defect chalcopyrite zinc gallium selenide (I-4, tetragonal), Pr substituting for Zn (Pr_Zn); HSE06 hybrid DFT (remark: further charges may be stable; 4f levels left out); charge-state transition level (+1/−1) referenced to the VBM 2.46 eV; charge-state transition level (+1/−1) under the CBM 0.06 eV
high-temperature clinoenstatite (MgSiO3) (C2/c), N on O's site, site 8f at 0.15 0.47 0.88; HSE06 hybrid DFT; charge-state transition level (+1/0) referenced to the VBM 1.16 eV; charge-state transition level (+1/0) under the CBM 5.42 eV; charge-state transition level (0/−1) referenced to the VBM 2.68 eV; charge-state transition level (0/−1) under the CBM 3.90 eV
Pb2ZrTiO6 (R3m), interstitial Mo; r2SCAN with HSE06 band edges (remark: further charges may be stable); charge-state transition level (+6/+5) referenced to the VBM 1.72 eV; charge-state transition level (+6/+5) under the CBM 2.16 eV; charge-state transition level (+5/+4) referenced to the VBM 1.73 eV; charge-state transition level (+5/+4) under the CBM 2.16 eV; charge-state transition level (+1/0) referenced to the VBM 3.06 eV; charge-state transition level (+1/0) under the CBM 0.82 eV
silicon (Si), Sb-vacancy complex (Sb_Si–v_Si); r2SCAN meta-GGA; charge-state transition level (+1/0) referenced to the VBM 0.03 eV; charge-state transition level (0/−1) referenced to the VBM 0.51 eV; charge-state transition level (−1/−2) referenced to the VBM 0.88 eV
ScSbTe₃ (Pnma, orthorhombic), Zr substituting for Sc (Zr_Sc); r2SCAN+rVV10 with HSE06 band edges; charge-state transition level (+1/0) referenced to the VBM 0.95 eV; charge-state transition level (+1/0) under the CBM 0.20 eV; charge-state transition level (0/−1) referenced to the VBM 1.14 eV; charge-state transition level (0/−1) under the CBM 0.01 eV
monoclinic hafnium oxide (P2₁/c, monoclinic), Si–vacancy complex (Si_Hf–v_O); PBE0; charge-state transition level (+2/0) referenced to the VBM 4.40 eV; charge-state transition level (0/−1) referenced to the VBM 4.93 eV; charge-state transition level (−1/−2) referenced to the VBM 5.60 eV
sapphire (alumina), C–vacancy complex (C_Al–v_O); PBE0 (remark: C_Al–v_O(+3) may not be converged; C_Al–v_O can rearrange into a lower defect); charge-state transition level (+3/+1) referenced to the VBM 3.50 eV
strontium stannate (SrSnO₃) (Cmcm, orthorhombic), Sn-on-Sr antisite (Sn_Sr); r2SCAN with HSE06 band edges; charge-state transition level (+2/0) referenced to the VBM 2.36 eV; charge-state transition level (+2/0) under the CBM 1.77 eV
RbBS₃ (P2₁/c, monoclinic), O substituting for S (O_S), on the 4e position, fractional coordinates 0.06, 0.7, 0.87; r2SCAN with HSE06 band edges (remark: further charges may be stable); charge-state transition level (+1/0) referenced to the VBM 0.49 eV; charge-state transition level (+1/0) under the CBM 2.98 eV
calcium aluminum phosphide Ca₃AlP₃ (Pnma, orthorhombic), interstitial P (Pᵢ); HSE06 hybrid DFT (remark: further charges may be stable); charge-state transition level (0/−1) referenced to the VBM 1.02 eV; charge-state transition level (0/−1) under the CBM 0.54 eV
monoclinic strontium metaniobate, interstitial O (Oᵢ); HSE06 hybrid DFT (remark: further charges may be stable); charge-state transition level (0/−2) referenced to the VBM 2.69 eV; charge-state transition level (0/−2) under the CBM 1.84 eV
perovskite calcium zirconium sulfide (Pnma, orthorhombic), missing Ca atom (v_Ca); r2SCAN with HSE06 band edges (remark: further charges may be stable); charge-state transition level (+4/+2) referenced to the VBM 0.20 eV; charge-state transition level (+4/+2) under the CBM 1.82 eV
InAlSb2 (P-4m2), In vacancy; HSE06 hybrid DFT (remark: further charges may be stable); charge-state transition level (+1/−1) referenced to the VBM 0.24 eV; charge-state transition level (+1/−1) under the CBM 1.02 eV; charge-state transition level (−1/−2) referenced to the VBM 0.53 eV; charge-state transition level (−1/−2) under the CBM 0.73 eV; charge-state transition level (−2/−3) referenced to the VBM 0.86 eV; charge-state transition level (−2/−3) under the CBM 0.40 eV
sodium metathioborate (NaBS₂) (R-3c, rhombohedral), B-on-S antisite (B_S), on the 18e position, fractional coordinates 0.88, 0, 0.25; HSE06 hybrid DFT; charge-state transition level (−1/−2) referenced to the VBM 3.38 eV; charge-state transition level (−1/−2) under the CBM 0.12 eV
a-HfSiO₄, B substituting for Si (B_Si), site-averaged; HSE06 hybrid DFT (remark: this method failed its lab check; a learned potential made the glass); charge-state transition level (0/−1) referenced to the VBM 1.38 eV; charge-state transition level (0/−1) under the CBM 4.56 eV
ordered Hg₀.₇₅Zn₀.₂₅S (P-43m, cubic), H in an interstitial position (Hᵢ); r2SCAN+rVV10 with HSE06 band edges; charge-state transition level (+1/0) referenced to the VBM 1.04 eV; charge-state transition level (+1/0) under the CBM 0.00 eV
MgGaF5 (C2221), interstitial H; HSE06 hybrid DFT; charge-state transition level (+1/−1) referenced to the VBM 6.63 eV; charge-state transition level (+1/−1) under the CBM 1.70 eV
α-silicon nitride (P31c, trigonal), Cr in an interstitial position (Crᵢ); HSE06 hybrid DFT (remark: further charges may be stable); charge-state transition level (+2/+1) referenced to the VBM 2.01 eV; charge-state transition level (+2/+1) under the CBM 4.13 eV; charge-state transition level (+1/−3) referenced to the VBM 5.45 eV; charge-state transition level (+1/−3) under the CBM 0.69 eV
RhSbAs (P21/c), Sb vacancy; HSE06 hybrid DFT; charge-state transition level (0/−1) referenced to the VBM 0.39 eV; charge-state transition level (0/−1) under the CBM 0.20 eV
a-Al₂MgO₄, Li in an interstitial position (Liᵢ), site-averaged; HSE06 hybrid DFT (remark: this method failed its lab check; a learned potential made the glass); charge-state transition level (+1/0) referenced to the VBM 5.06 eV; charge-state transition level (+1/0) under the CBM 0.12 eV
yttrium bismuth selenide YBiSe₃ (P2₁/m, monoclinic), interstitial Se (Seᵢ); r2SCAN+rVV10 with HSE06 band edges (remark: further charges may be stable); charge-state transition level (+4/+2) referenced to the VBM 0.25 eV; charge-state transition level (+4/+2) under the CBM 1.67 eV; charge-state transition level (+2/0) referenced to the VBM 0.40 eV; charge-state transition level (+2/0) under the CBM 1.52 eV; charge-state transition level (0/−2) referenced to the VBM 1.40 eV; charge-state transition level (0/−2) under the CBM 0.52 eV
rhombohedral perovskite lanthanum gallate, missing Ga atom (v_Ga); HSE06 hybrid DFT; charge-state transition level (+2/+1) referenced to the VBM 0.63 eV; charge-state transition level (+2/+1) under the CBM 4.84 eV; charge-state transition level (+1/−1) referenced to the VBM 1.35 eV; charge-state transition level (+1/−1) under the CBM 4.12 eV; charge-state transition level (−1/−3) referenced to the VBM 1.36 eV; charge-state transition level (−1/−3) under the CBM 4.11 eV
GeSi3 (P-4m2), B on Ge's site; HSE06 hybrid DFT; charge-state transition level (0/−1) referenced to the VBM 0.03 eV; charge-state transition level (0/−1) under the CBM 0.90 eV
triclinic CaGe₂O₅, H in an interstitial position (Hᵢ); HSE06 hybrid DFT; charge-state transition level (+1/−1) referenced to the VBM 4.23 eV; charge-state transition level (+1/−1) under the CBM 0.39 eV
Cu₂CdGeTeSe₃ (Cm, monoclinic), Li substituting for Cd (Li_Cd); r2SCAN+rVV10 with HSE06 band edges; charge-state transition level (0/−1) referenced to the VBM 0.04 eV; charge-state transition level (0/−1) under the CBM 0.76 eV
monoclinic ZrO2 (P21/c), Ca on Zr's site; HSE06 hybrid DFT (remark: the host may rearrange around Ca_Zr(0)); charge-state transition level (0/−2) referenced to the VBM 1.26 eV; charge-state transition level (0/−2) under the CBM 3.95 eV
CdGaAsS (R3m), Cd vacancy; HSE06 hybrid DFT (remark: further charges may be stable); charge-state transition level (−1/−2) referenced to the VBM 0.74 eV; charge-state transition level (−1/−2) under the CBM 0.65 eV
HgGa₄P₄Se (R3m, rhombohedral), Ni substituting for Ga (Ni_Ga), Wyckoff site 3a, x = 0, y = 0, z = 0.59; r2SCAN with HSE06 band edges; charge-state transition level (0/−1) referenced to the VBM 0.26 eV; charge-state transition level (0/−1) under the CBM 1.38 eV; charge-state transition level (−1/−2) referenced to the VBM 1.07 eV; charge-state transition level (−1/−2) under the CBM 0.56 eV
spinel tin nitride (Fd-3m, cubic), Si substituting for N (Si_N); HSE06 hybrid DFT (remark: further charges may be stable); charge-state transition level (+3/+2) referenced to the VBM 1.57 eV; charge-state transition level (+3/+2) under the CBM 0.07 eV; charge-state transition level (+2/+1) referenced to the VBM 1.60 eV; charge-state transition level (+2/+1) under the CBM 0.03 eV; charge-state transition level (+1/0) referenced to the VBM 1.64 eV; charge-state transition level (+1/0) under the CBM 0.00 eV
monoclinic gallium oxide, N–H complex (N_O–Hᵢ); r2SCAN meta-GGA (remark: N_O–H_i(+5) may not be converged); charge-state transition level (+5/+3) referenced to the VBM -0.26 eV
HfGeO4 (I41/a), interstitial Ge; r2SCAN with HSE06 band edges (remark: further charges may be stable); charge-state transition level (+4/+2) referenced to the VBM 3.50 eV; charge-state transition level (+4/+2) under the CBM 2.71 eV; charge-state transition level (+2/0) referenced to the VBM 3.98 eV; charge-state transition level (+2/0) under the CBM 2.23 eV; charge-state transition level (0/−2) referenced to the VBM 4.47 eV; charge-state transition level (0/−2) under the CBM 1.74 eV
Hf7TiO16 (P1), interstitial Ti; r2SCAN with HSE06 band edges (remark: further charges may be stable); charge-state transition level (+4/+3) referenced to the VBM 2.82 eV; charge-state transition level (+4/+3) under the CBM 1.93 eV; charge-state transition level (+3/+2) referenced to the VBM 3.50 eV